r²SCAN predicts that the Ti-Ir-Sn compound Ti6IrSn [Pm-3] has an energy above the hull (EAH) of 36 meV atom⁻¹, a cohesion energy of 5.25 eV per atom, a Fermi-level density of states of 1.08 per eV per atom, a Sommerfeld constant without mass enhancement of 20.32 mJ/(mol K²), a ρ of 7.46 g/cm^3 and a ΔE_f with SOC of -0.447 eV per atom.
r²SCAN predicts that Sc2CH2 [P-3m1] has an energy above the hull (EAH) of 0.0 meV atom⁻¹, a cohesion energy of 4.81 eV per atom, a Fermi-level density of states of 0.10 per eV per atom, a Sommerfeld constant without mass enhancement of 1.20 mJ/(mol K²) and a ρ of 3.20 g/cm^3.